Calculated properties

Ag3SbSe2S2 (space group C2) | r2SCAN+rVV10 | shear modulus 11.9 GPa | elastic modulus 32.5 GPa | Poisson's ratio (μ) 0.36 | mass per unit volume 5.70 g/cc | K 37.3 GPa | universal anisotropic index 1.6
junction between AlGaN (Al content 31.25%) and AlGaN (Al content 87.5%) on GaN(0001) | HSE06 + spin-orbit coupling (remark: this method failed a lab check: barrier for holes) | valence band step from Al0.875Ga0.125N to Al0.3125Ga0.6875N 0.239 eV
LiBrF4 (space group I-4) | r2SCAN | valence-band separation E_v1 − E_v2 1.48 eV
C7H11N3O2S (space group P-1) | r2SCAN+rVV10 | N 2p electron count per atom (filled states) 2.9 | occupied N 2p band center relative to the valence band maximum -5.37 eV | S 3p electron count per atom (filled states) 4.3 | occupied S 3p band center relative to the valence band maximum -2.15 eV